Calculated properties

Sm6O6TeS2 (P-31m) by PBEsol+SOC (remark: another spin order may be lower) → total magnetic moment per formula unit 29.78 μB
CoPt (No. 160) by PBEsol (remark: another spin order may be lower) → total magnetic moment per formula unit 2.03 μB
Cs3AgTe2 (No. 167) by r2SCAN+rVV10 → total magnetic moment per formula unit 0.00 μB
Co3SiGe2 (P-3m1) by MS2 (remark: another spin order may be lower) → total magnetic moment per formula unit 2.7 μB
BiRuO3 (No. 160) by revPBE (remark: another spin order may be lower) → total magnetic moment per formula unit 0.81 μB
Sb2Ni2Al2O9 (No. 55) by PBE+U (remark: another spin order may be lower) → total magnetic moment per formula unit 3.27 μB
BiScTe3 (No. 160) by optB88-vdW → total magnetic moment per formula unit 0.00 μB
Mn4SeTe3 (No. 99) by rev-vdW-DF2 (remark: not the ground state) → total magnetic moment per formula unit 5.94 μB
ZnGa2SiP4 (Pmc21) by r2SCAN+rVV10 → total magnetic moment per formula unit 0.00 μB
Ba2Re2O9 (No. 62) by r2SCAN → total magnetic moment per formula unit 0.00 μB
LaCoCd5 (P4/mmm) by WC (remark: another spin order may be lower) → total magnetic moment per formula unit 1.09 μB
La3Ni7Ge (No. 224) by r2SCAN (remark: the magnetic order is undecided) → total magnetic moment per formula unit 0.76 μB